Crystal & Space group & Case & Theory & Remark & Result \\
\hline
CaMg3S4 & R-3m & - & r2SCAN & - & volume 18.9 Å³ per atom \\
YIr3B4 & #176 & - & r2SCAN & - & reflectance (450 nm) 50 %; reflectance (550 nm) 48 %; reflectance (633 nm) 49 %; reflectance (650 nm) 48 % \\
Y2TeS2 (010) surface & #71 & - & r2SCAN+rVV10 & - & surface energy 0.56 J/m² \\
SrPdF4 & #140 & neutral F vacancy defect, under fluorine-rich conditions & r2SCAN & - & formation energy 4.22 eV \\
CsBa2NpI8 & #10 & - & r2SCAN+U & - & energy above hull 73 meV/atom; density 4.23 g/cm³ \\
CrMnAl2 (110) surface & #99 & t_film = 10.2 Å & optB86b-vdW & doubtful: it includes the strain energy of another functional's geometry & surface energy 2.08 J/m² \\
amorphous Si4O5N2 & - & interstitial O, mean over sites & HSE06 & this method missed its lab check in oxides; a learned potential made the glass; HSE06 spreads holes too much in silica; only 2 of 6 sites gave a value & vertical level above valence band (charge 0 to +1) -0.42 eV; vertical level below conduction band (charge 0 to +1) 6.06 eV \\
ordered Ta0.375Nb0.625P & #38 & Ti replacing Nb (site 3 of 4), 1/10 substitution & HSE06 & doubtful: it includes the strain energy of another functional's geometry & substitution energy -0.10 eV \\